DFT results

According to r²SCAN, orthorhombic V3B4 (space group Immm) has a cell volume (14 atoms) of 118.2 Å³.